Computed values

Crystal	Space group	Case	Functional	Remark	Result	experiment
Co₁₅O₂₈	No. 2	-	r2SCAN+U	-	hole effective mass at 28° from the a axis 25 m0	-
Pt₅AgP	No. 123	-	r²SCAN	-	average volume of platinum atoms by Bader partitioning 16.9 Å3; average volume of silver atoms by Bader partitioning 13.7 Å3; average volume of phosphorus atoms by Bader partitioning 10.5 Å3	-
SrCaIrRh₃	No. 160	-	PET-MAD-S 1.6 (machine-learned potential)	without LO-TO splitting	top zone-centre optical mode 221 cm^-1	-
NaGe	I41/a	(130) surface	r²SCAN	-	surface formation energy 0.4 J/m²	-
CaNiSi₂O₆ clinopyroxene	-	-	r2SCAN+U	-	modulus of elasticity in shear 70 GPa; Young's modulus E 176 GPa	-
VNiPd₄	No. 12	-	r²SCAN	-	Ni quadrupolar coupling constant C_Q (absolute value) 9.20 MHz; frequency of the uppermost Ni NQR line 4.60 MHz	-
hexagonal WO3	P6/mmm	-	r²SCAN	has imaginary modes	high-frequency dielectric constant 6.72; RI 2.59; optical birefringence 0.136; sub-gap reflectivity R 0.197; electronic polarizability volume 9.35 Å³ per formula unit; highest LO frequency of the IR-active modes 925 cm^-1	WO3 (P21/c): electronic permittivity = 5 (300 K), refractive index = 2.5 (single crystal, 298 K, mean of principal indices, modified Chaulnes method), size of the birefringence = 0.42 (single crystal, 298 K, maximum birefringence, modified Chaulnes method)
Fr₂CuAgO₄	No. 38	[100] axis strained by +3%, remaining dimensions unchanged	r²SCAN	-	wavenumber of the lowest-lying optical phonon at the Brillouin zone centre (negative if imaginary) 40.20 cm^-1	-